K2Pd(SeO4)2 (space group P-1) was studied in DFT-r2SCAN, where its volume of the unit cell equals 239.8 Å³ and its number of formula units Z equals 1.

BaCa2(AsO4)2 (space group R-3) was studied in r2SCAN+rVV10, where its volume of the unit cell (hexagonal axes, 39 atoms) equals 519.5 Å³.

Sc3O2S2 (space group C2/m) was studied in DFT-r2SCAN, where its volume of the unit cell equals 222.3 Å³ and its number of formula units Z equals 2.

Within DFT-PBE, rock-salt strontia (space group Fm-3m) is found to have a volume of the unit cell of 141.0 Å³, a number of formula units Z of 4 and a volume per atom of 17.63 Å³.

In3BN4 (space group P3m1) was studied in DFT-PBEsol, where its volume of the unit cell equals 105.1 Å³ and its number of formula units Z equals 1.

Within DFT-r2SCAN, ordered In0.6Ga0.4As0.2Sb0.8 (space group Imm2) is found to have a volume of the unit cell of 625.2 Å³ and a number of atoms in the cell of 20.

Within r2SCAN+rVV10, Pd2Ga (space group Pnma) is found to have a volume of the unit cell of 172.8 Å³, a number of formula units Z of 4 and a volume per atom of 14.40 Å³.

HfZrWSe6 (space group P312) was studied in rev-vdW-DF2, where its volume of the unit cell equals 206.7 Å³ and its number of formula units Z equals 1.

Within mBEEF, V6WPd (space group I4/mmm) is found to have a volume of the unit cell (Z = 2) of 215.6 Å³.

Within MACE-MPA-0 (machine-learned potential), IrAgCu2Ga4 (space group P3m1) is found to have a volume of the unit cell of 126.3 Å³ and a number of formula units Z of 1.

Cs2SnSe4 (space group C2/m) was studied in r2SCAN+rVV10, where its volume of the unit cell equals 1053 Å³ and its number of formula units Z equals 4.

VAu3 (space group P4/mmm) was studied in DFT (LDA) (remark: not the ground state; doubtful), where its volume of the unit cell equals 62.15 Å³ and its number of atoms in the cell equals 4.

Within GFN1-xTB (tight binding), BeTe (space group P42/mnm) is found to have a volume of the unit cell (Z = 4) of 180.6 Å³ and a volume per atom of 22.57 Å³.

Within DFT-PBE, Zn5CdS6 (space group P31m) is found to have a volume of the unit cell of 253.0 Å³ and a number of formula units Z of 1.

Cs6OCl4 (space group R-3c) was studied in SevenNet-0 (machine-learned potential), where its volume of the unit cell (hexagonal axes) equals 2712 Å³ and its number of atoms in the cell equals 66.

Within DFT (LDA), chromium monophosphide (space group P6_3/mmc) is found to have a volume of the unit cell (4 atoms) of 46.57 Å³.

Within r2SCAN+rVV10, MgZn2Te3 (space group Cc) is found to have a volume of the unit cell of 715.9 Å³, a number of formula units Z of 4 and a volume per atom of 29.83 Å³.

Sr4PtAs2 (space group I-42d) was studied in DFT-r2SCAN, where its volume of the unit cell (28 atoms) equals 828.8 Å³ and its volume per atom equals 29.60 Å³.

HfRu2Si2 (space group I4/mmm) was studied in r2SCAN+rVV10, where its volume of the unit cell (Z = 2) equals 152.3 Å³ and its volume per atom equals 15.23 Å³.

Within WC, rock-salt lutetium monosulfide (space group Fm-3m) is found to have a volume of the unit cell of 150.7 Å³, a number of atoms in the cell of 8 and a volume per atom of 18.83 Å³.

BiSAt (space group P2_1/m) was studied in LDA+SOC, where its volume of the unit cell equals 203.8 Å³ and its number of formula units Z equals 2.

half-Heusler MnNiAs was studied in DFT-r2SCAN, where its volume of the unit cell equals 176.3 Å³ and its number of formula units Z equals 4.

Within DFT-r2SCAN, MoRhIr6 (space group P-6m2) is found to have a volume of the unit cell of 114.2 Å³ and a number of atoms in the cell of 8.

NiCuBi2 (space group P-3m1) was studied in PET-OMat-S (machine-learned potential), where its volume of the unit cell (4 atoms) equals 82.95 Å³.